formula & space group & case & functional & remark & result & expt. \\
\hline
Mg$_2$WMoO$_6$ & P1 & - & r2SCAN+U & - & net spin moment 0.00 μB per atom & - \\
Ni$_4$CuAl$_2$ & P2$_1$/m & - & DFT-r2SCAN & - & 450 nm reflectance 51 %; 550 nm reflectance 58 %; 633 nm reflectance 60 %; 650 nm reflectance 61 % & - \\
C$_{11}$H$_{11}$F$_3$O$_4$ & C2 & - & DFT-HSE06 & - & calculated E$_g$ 4.97 eV & - \\
RbAgF$_2$ & R$\bar{3}$m & - & DFT-PBEsol & - & volume 24.9 Å³ per atom & - \\
CaPt$_5$As & R$\bar{3}$ & - & DFT-r2SCAN & - & resistivity–mean free path product along the worst axis 29.4 ×10⁻¹⁶ Ω m² & - \\
CaLaNi$_4$Si$_2$ & P$\bar{6}$m2 & - & DFT-r2SCAN & - & bulk modulus K 98 GPa & - \\
gadolinium niobate (GdNbO$_4$) & C2/c & (110) face, GdO termination above O & DFT-r2SCAN & - & height of occupied surface states above the valence-band maximum (VBM) 0.12 eV; scalar surface stress ½ Tr f (positive if tensile) 1.6 N/m & - \\
LiAuF4 & C2/c & F vacancy, site 8f at 0.13 0.34 0.18 & DD-RSH-CAM & - & (+1/0) thermodynamic transition level above the valence band edge 4.01 eV; donor ionization energy (+1/0) 4.02 eV & - \\
potassium tantalate (KTaO$_3$) & R$\bar{3}$ & - & DFT-r2SCAN & - & G$_{Hill}$ 37.01 GPa; aggregate Young's modulus Y (VRH) 96.86 GPa; relative total energy (Pm$\bar{3}$m phase taken as zero) 53.54 meV per atom; isotropic Poisson ratio (VRH) 0.309; polycrystalline longitudinal elastic wave velocity v$_l$ 4.792 km/s & KTaO3 (Pm-3m): shear modulus 124 GPa, Young's modulus 316 GPa, Poisson's ratio 0.27 \\
Cd4Hg2SeTe5 & Cm & - & DFT-r2SCAN & - & orientationally averaged effective hole mass (harmonic average) 0.130 m_e & - \\
cadmium orthosilicate (Cd$_2$SiO$_4$) & I$\bar{4}$2d & - & DFT-HSE06 & - & formation energy -1.91 eV per atom & - \\
Cl$_{6}$Cs$_{2}$NaP & Fm-3m & - & r2SCAN+rVV10 & - & energy separation ΔE to the next valence band 1.03 eV & - \\
K2NaCo(NO2)6 & Fm-3 & - & DFT-HSE06 & - & calculated direct gap E$_g$^dir 4.47 eV; calculated electronic band gap E$_g$ with SOC included 4.36 eV & - \\
BiSbTe & Pnma & - & r2SCAN+rVV10 & - & ε$_2$ at 3 eV excluding the intraband (Drude) term 25; ε$_2$ at 5 eV excluding the intraband (Drude) term 4.8 & - \\
V$_3$Al & P4/mmm & -1.6% equibiaxial strain in (100) & DFT-HSE06 & - & lowest q = 0 optical phonon frequency ν$_{opt}$ (minus sign if imaginary) 167.7 cm-1 & - \\
ScSbS$_3$ & P2$_1$/m & - & r2SCAN+rVV10 & - & hole DOS effective mass 0.73 m_e; hole effective density of states (Nv) at 300 K 1.6e+19 cm^-3; energy separation ΔE to the next valence band 0.75 eV & - \\
Zn$_3$SeS$_2$ & Cc & hole transport & r2SCAN + spin-orbit coupling & - & Seebeck coefficient (1e+18 cm⁻³ doping, 300 K) 526 μV K⁻¹; Seebeck coefficient (1e+19 cm⁻³ doping, 300 K) 332 μV K⁻¹; Seebeck coefficient (1e+20 cm⁻³ doping, 300 K) 164 μV K⁻¹; Seebeck coefficient (1e+21 cm⁻³ doping, 300 K) 66 μV K⁻¹ & - \\
P42/mnm MgF2(110) on I4/mmm Bi2O2Se(101) & - & - & r2SCAN+rVV10 with HSE06 band edges & - & ΔE$_v$ (MgF$_2$ relative to Bi$_2$O$_2$Se) -5.77 eV & - \\
SrLa$_7$Cu$_3$ZnO$_{16}$ & P1 & - & DFT-r2SCAN & - & C44 64.3 GPa; C55 89.2 GPa; C66 74.4 GPa; C14 -2.0 GPa; C15 -0.2 GPa; C16 -1.2 GPa & - \\
AlAm$_3$O$_6$ & Cmc2$_1$ & - & DFT-r2SCAN & - & DOS effective mass m$_d$* of the conduction band 15 m_e; 300 K effective density of conduction-band states N$_C$ 1.4e+21 cm^-3; energy distance to the next-lowest conduction band with the same spin orientation 0.00 eV; exchange splitting between the conduction band minima of the two spin channels 1.74 eV; hole effective mass m$_p$* 3.5 m_e; hole DOS effective mass 2.1 m_e & - \\
ScCu$_4$Zn$_8$ & I4/mmm & - & DFT-r2SCAN & - & principal EFG component V$_{zz}$ at the Sc site 0.98 ×10²¹ V/m²; electric field gradient asymmetry η at the scandium nucleus 0.00; Sc NQCC (absolute value) 5.19 MHz; max. NQR freq. (Sc) 1.11 MHz; principal EFG component V$_{zz}$ at the Cu site -2.17 ×10²¹ V/m²; electric field gradient asymmetry η at the copper nucleus 0.81 & - \\
beta-iron disilicide & - & - & r2SCAN + spin-orbit coupling & The undoped crystal's own electrons and holes change the coefficient by 10 μV/K or more up to 10¹⁹ per cm³ at 900 K, and the second set's often at heavier doping and lower temperature too. Those values hang on the gap, and on giving electrons and holes the same relaxation time. HSE06 gives these bands a gap of 1.60 eV & intrinsic Seebeck coefficient along the a axis at 600 K 678 μV K⁻¹; intrinsic Seebeck coefficient along the a axis at 900 K 385 μV K⁻¹; b-axis Seebeck coefficient α$_b$ (undoped, T = 600 K) 455 μV K⁻¹; b-axis Seebeck coefficient α$_b$ (undoped, T = 900 K) 202 μV K⁻¹; intrinsic S$_{cc}$(600 K) 479 μV K⁻¹; intrinsic S$_{cc}$(900 K) 198 μV K⁻¹ & - \\
BaLaGa$_3$O$_7$ & Cmm2 & - & DFT-r2SCAN & - & average atomic basin volume of barium from Bader analysis 24.0 Å³; average atomic basin volume of lanthanum from Bader analysis 19.2 Å³; average atomic basin volume of gallium from Bader analysis 9.0 Å³; average atomic basin volume of oxygen from Bader analysis 15.8 Å³ & - \\
TiRhPt$_4$ & C2/m & - & DFT-r2SCAN & - & mean ε2 over 800–2500 nm (interband only, no Drude term) 69 & - \\
CdHg3Se2S2 & Cmm2 & - & DFT-PBEsol & - & calculated E$_g$ 0.00 eV & - \\
Zr$_2$SnN & R3m & - & OFR2 & - & formation energy -1.25 eV per atom & - \\
Tl2Ti(IO3)6 & R-3 & - & DFT-r2SCAN & - & Fröhlich coupling constant α for electrons 6.27; averaged LO-phonon energy E$_{LO}$ 42 meV & - \\
La$_3$Al$_2$Si$_4$ & C2/m & - & DFT-r2SCAN & - & volume 22.6 Å³ per atom & - \\
amorphous Ta2O5 & - & interstitial Zn, mean over sites & DFT-HSE06 & this method failed its lab check; a learned potential made the glass & (+2/0) thermodynamic transition level above the valence band edge 4.23 eV; (+2/0) thermodynamic transition level below the conduction band edge 0.66 eV & - \\
Fm-3m Ni(100) on F-43m ZnSe(100) & - & - & r2SCAN+rVV10 & this method failed a lab check: work of separation & work of separation 2.39 J/m^2 & - \\
Na$_4$CaP$_2$ & R$\bar{3}$m & - & DFT-r2SCAN & - & volume 22.4 Å³ per atom & - \\
ferrous chloride (FeCl$_2$) & C2/m & - & r2SCAN+U+rVV10 and HSE06 & - & frequency of the most intense IR-active phonon 194 cm-1; intensity of the strongest IR band 209 km/mol; IR intensity summed over all modes 438 km/mol; maximum polar LO phonon wavenumber 302 cm-1 & - \\